[r2SCAN+rVV10] LaGaTe2 (P21/m), T/K = 300: cubic forces at classical thermal displacements percent of harmonic = 19, four phonon percent of heat carrying phonons scattering = 21, tunnelling percent of conductivity = 15
[r²SCAN] Gd2W2O9 (P-1), T/K = 600: cubic forces at classical thermal displacements percent of harmonic = 20, four phonon percent of heat carrying phonons scattering = 9, tunnelling percent of conductivity = 41